First-principles data

With PET-OMAD-S (machine-learned potential), we obtain for AlLaSe2 in Pm a formation energy of -1.35 eV/atom.

Calculations on CaNbO4 in P21/c with HSEsol yield a formation energy of -2.77 eV/atom.

With BEEF-vdW, we obtain for PdSe in P42/mbc a formation energy of -0.30 eV/atom.

Calculations on Co4MoPt in F-43m with LDA (remark: doubtful: it includes the strain energy of another functional's geometry) yield a formation energy of -0.07 eV/atom.

Calculations on Ba4CaS5 in R-3m with r2SCAN+rVV10 yield a formation energy of -2.42 eV/atom.

With r²SCAN, we obtain for Cu5Zr in F-43m a formation energy of -0.14 eV/atom.

With r²SCAN, we obtain for PdSrZn in Pnma a formation energy of -0.57 eV/atom.

With r2SCAN+SOC, we obtain for TiIrGeSi in Cmmm (remark: doubtful: it includes the strain energy of another functional's geometry) a formation energy of -0.33 eV/atom.

Calculations on AuSb5Ti3 in Pnma with r2SCAN+rVV10 yield a formation energy of -0.40 eV/atom.

With MS2, we obtain for ClO8Pb2Se2V in P21 a formation energy of -1.37 eV/atom.

Calculations on CaCoF4 in I4/mcm with r2SCAN+U yield a formation energy of -3.27 eV/atom.

With r2SCAN+rVV10, we obtain for AsLu3SSe in Imm2 a formation energy of -1.92 eV/atom.

With vdW-DF-cx, we obtain for AgIn2PSe2 in I-4m2 a formation energy of -0.28 eV/atom.

Calculations on GeMg2Pb3Se8Sn2 in C2/m with r²SCAN yield a formation energy of -0.67 eV/atom.

Calculations on Pb4CdTeSe4 in I4/m with r²SCAN yield a formation energy of -0.62 eV/atom.

Calculations on AgAuK2SSe in Cm with r²SCAN yield a formation energy of -0.79 eV/atom.

Calculations on CsNiPd14BS2 in P1 with r²SCAN yield a formation energy of -0.22 eV/atom.

With r²SCAN, we obtain for CdCl6RbSb in P312 a formation energy of -1.40 eV/atom.

Calculations on Co4SSe2Te in C222 with PET-OMat-S (machine-learned potential) yield a formation energy of -0.14 eV/atom.

Calculations on Ni2Sc3Zr in P4/mmm with GGA-PBEsol yield a formation energy of -0.32 eV/atom.

Calculations on tetragonal Si2W with r²SCAN yield a formation energy of -0.31 eV/atom. When Si2W (I4/mmm) is measured, the formation enthalpy is -94.1 kJ/mol (298 K).

With r²SCAN, we obtain for Sc5SnSe4 in I4/m a formation energy of -1.58 eV/atom.

With GGA-PBEsol, we obtain for Zr6Sn2O in P4/mnc a formation energy of -0.94 eV/atom.

With rSCAN, we obtain for AgCu in Pm-3m a formation energy of 0.12 eV/atom.